Computed values

Crystal; Symmetry; Theory; Result; observed
Pb2O3; R-3; r²SCAN+rVV10; "energy above the hull (EAH) 38 meV atom⁻¹; cohesive energy Ec 4.06 eV atom⁻¹; mass per unit volume 9.08 g/cm³; DFT+SOC formation energy -1.010 eV atom⁻¹"; Pb2O3 (P21/c): density = 10.05 g/cm³ (298 K), formation enthalpy = -491.7 kJ/mol (298 K)
HfVCl6; P-31c; r²SCAN+U+rVV10; "energy above the hull (EAH) 0.0 meV atom⁻¹; mass per unit volume 3.75 g/cm³; DFT+SOC formation energy -1.925 eV atom⁻¹"; -
Tl2HgBr8; C2/m; r²SCAN+rVV10; "energy above the hull (EAH) 53 meV atom⁻¹; cohesive energy Ec 2.09 eV atom⁻¹; mass per unit volume 5.63 g/cm³; DFT+SOC formation energy -0.505 eV atom⁻¹"; -
RbY3F10; P6_3mc; DFT-r2SCAN; "energy above the hull (EAH) 0.0 meV atom⁻¹; cohesive energy Ec 5.87 eV atom⁻¹; mass per unit volume 4.63 g/cm³"; -
C14H10IN3O2; P-1; r²SCAN+rVV10; "energy above the hull (EAH) 423 meV atom⁻¹; cohesive energy Ec 5.04 eV atom⁻¹; mass per unit volume 1.95 g/cm³; DFT+SOC formation energy 0.056 eV atom⁻¹"; -
C15H16INORu; P-1; r²SCAN+rVV10; "energy above the hull (EAH) 162 meV atom⁻¹; cohesive energy Ec 4.93 eV atom⁻¹; mass per unit volume 2.15 g/cm³; DFT+SOC formation energy -0.106 eV atom⁻¹"; -
Cs4Pa3NpS12; Im-3m; r²SCAN+rVV10; "energy above the hull (EAH) 22 meV atom⁻¹; cohesive energy Ec 5.04 eV atom⁻¹; mass per unit volume 5.29 g/cm³"; -
Ag3Sc3ZrSe8; R-3m; DFT-r2SCAN; "energy above the hull (EAH) 38 meV atom⁻¹; cohesive energy Ec 4.41 eV atom⁻¹; mass per unit volume 5.61 g/cm³"; -
Na6UMo4O18; P-1; DFT-r2SCAN; "energy above the hull (EAH) 15 meV atom⁻¹; cohesive energy Ec 5.31 eV atom⁻¹; mass per unit volume 4.00 g/cm³; DFT+SOC formation energy -2.362 eV atom⁻¹"; -
Eu2SiSe4; P2_1/m; r²SCAN+rVV10; "energy above the hull (EAH) 60 meV atom⁻¹; cohesive energy Ec 4.48 eV atom⁻¹; mass per unit volume 5.82 g/cm³"; -
NaLiU2S5; I4/m; DFT-r2SCAN; "energy above the hull (EAH) 69 meV atom⁻¹; cohesive energy Ec 4.82 eV atom⁻¹; mass per unit volume 5.54 g/cm³; DFT+SOC formation energy -1.675 eV atom⁻¹"; -
K3AuBi2; C2/c; r²SCAN+rVV10; "energy above the hull (EAH) 45 meV atom⁻¹; cohesive energy Ec 2.39 eV atom⁻¹; mass per unit volume 5.71 g/cm³; DFT+SOC formation energy -0.424 eV atom⁻¹"; -